DFT results

[DFT-LDA] Ba₂MgZnAl in Cm (remark: doubtful: it includes the strain energy of another functional's geometry): mixing energy relative to Ba₂Zn₂Al and Ba₂Mg₂Al in the Immm structure = 10.35 meV atom⁻¹